crystal, symmetry, measured, theory, remark, result
FOTm, "P21/c, No. 14", FOTm (phase not stated): density = 8.93 g/cm³, r2SCAN, -, volumetric mass density 8.49 g/cm^3; E_compound − E_competing phases -24 meV per atom
Y-Zn-In compound YZnIn, "C2/m, No. 12", -, PBEsol, -, volumetric mass density 6.829 g/cm^3; mean nearest-neighbor separation 2.763 Å; a-axis length 10.73 Å; unit-cell edge length b 4.544 Å; c-axis lattice parameter 7.174 Å; interaxial angle β in the conventional cell 131.6 °
CsTlMn2Cl6, C2/c, -, r2SCAN+U+rVV10, elastically unstable, volumetric mass density 3.60 g/cm^3
scandium bismuth telluride Sc5Bi4Te, "I4/m, No. 87", -, r2SCAN+rVV10, -, volumetric mass density 7.46 g/cm^3; E_compound − E_competing phases 8 meV per atom; atomisation energy per atom 4.34 eV per atom; density of states at the Fermi level 0.29 per eV per atom
Ra2CuHgO4, P4/mmm, -, r2SCAN+U, -, volumetric mass density 8.40 g/cm^3; DFT+SOC formation energy -1.798 eV per atom
BLiS4Si, "I-4, No. 82", -, r2SCAN, -, volumetric mass density 2.31 g/cm^3; E_compound − E_competing phases 17 meV per atom; atomisation energy per atom 4.31 eV per atom
potassium iron fluoride K4Fe3F12, "R-3m, No. 166", -, r2SCAN+U, -, volumetric mass density 3.44 g/cm^3; E_compound − E_competing phases -5 meV per atom
ErHS, "P-6m2, No. 187", -, r2SCAN, -, volumetric mass density 7.63 g/cm^3; E_compound − E_competing phases -85 meV per atom